Computed values

LAK run on zinc silicon phosphide (ZnSiP2) in P-4m2 finished: cell volume V = 77.56 Å³, number of formula units Z = 1, volume per atom = 19.39 Å³
r²SCAN run on K2TeSe2 in Immm finished: cell volume V (10 atoms) = 312.6 Å³